First-principles data

formula, space group, functional, result
CaCu2F6, C2/m, r2SCAN and HSE06, static dielectric constant 7.5
Bi3TeS2, P-3m1, r2SCAN+rVV10, calculated band gap 0.00 eV